Calculated properties

Q: What does PET-MAD-S 1.6 (machine-learned potential) give for tetragonal Ag5Cu3 [No. 107]?
A: The formation energy is 0.1 eV atom⁻¹.